Computed values

Formula	Symmetry	Case	Theory	Lowest zone-center optical phonon frequency (negative if imaginary) [cm^-1]
cubic LiScCuAl	F-43m, #216	constrained to the LiScAuAl lattice	PBEsol	164.2